lithium hexahydridoplatinate(IV) (Li2PtH6) (Fm-3m), Fe dopant on a Pt site, 1/8 substitution | r2SCAN+SOC | net μ_spin per cell 1.999 μ_B | maximum local spin moment 2.139 μ_B | largest absolute orbital contribution to an atom's magnetic moment 0.710 μ_B
palmierite-type barium orthovanadate, Cr dopant on a vanadium site, 1/4 substitution | DD-PBE0 | net μ_spin per cell 1 μ_B | maximum local spin moment 1.079 μ_B
ScVCr2O6 (R3), Zn dopant on a Cr site (site 1 of 2), 1/8 substitution | r2SCAN+rVV10 | net μ_spin per cell 14 μ_B | maximum local spin moment 2.532 μ_B
TiTaFeCo (F-43m), neutral Ta-on-Fe antisite, 32-atom cell | DFT-PBEsol (remark: doubtful) | net μ_spin per cell 11.05 μ_B
YCuW2O8 (P2/c), Pb dopant on a Cu site, 1/4 substitution | r2SCAN+rVV10 | net μ_spin per cell 1 μ_B | maximum local spin moment 0.147 μ_B
ordered Cd0.4Zn0.6S (Cm), neutral Cd-site vacancy (site 1 of 2), 30 atoms/cell | SOGGA11 (remark: doubtful: the moment doesn't fit the electron count, so bands are partly filled on this k-mesh) | net μ_spin per cell 0.581 μ_B | maximum local spin moment 0.090 μ_B
Co2NiCuAl4 (P4/mmm), neutral Ni-site vacancy, 32 atoms/cell | DFT-r2SCAN (remark: doubtful) | net μ_spin per cell 6.907 μ_B
Sr3Lu4O9 (R3), Ti dopant on a Lu site (site 3 of 4), 1/8 substitution | DFT-PBEsol | net μ_spin per cell 1 μ_B | maximum local spin moment 0.635 μ_B
β-CuCNS (P63mc), Te dopant on a Cu site, 1/8 substitution | DFT-PBEsol | net μ_spin per cell 0.998 μ_B | maximum local spin moment 0.291 μ_B
MgBe2N2 (P-3m1), neutral N-site vacancy, 45 atoms/cell | PBEsol+D3(BJ) | net μ_spin per cell 1 μ_B | maximum local spin moment 0.046 μ_B
VS2N3Cl2 (P-1), P substituting for N (next to 1 S and 1 V), 16.7% P | DFT (LDA) | net μ_spin per cell 1.986 μ_B
CaH2F4 (Fddd), neutral F-site vacancy, 28 atoms/cell | DFT-r2SCAN | net μ_spin per cell 0.999 μ_B
gadolinium pyrosilicate (Gd2Si2O7) (C2/m), In dopant on a Si site, 1/6 substitution | DFT-HSE06 | net μ_spin per cell 41 μ_B | maximum local spin moment 6.915 μ_B
lithium niobate (LiNbO3) (Pm), P dopant on an O site (2-fold site), 1/18 substitution | N12 | net μ_spin per cell 1.001 μ_B | maximum local spin moment 0.324 μ_B
ordered Rb0.8K0.2F (Immm), neutral F self-interstitial, 30 atoms/cell | r2SCAN+D3(BJ)-ATM | net μ_spin per cell 1 μ_B | maximum local spin moment 0.507 μ_B
In2Al6AsSb7 (P3m1), Ge substituting for In (next to 3 As and 1 Sb), 1 in 6 | DFT-PBEsol (remark: doubtful) | net μ_spin per cell 0.186 μ_B | maximum local spin moment 0.020 μ_B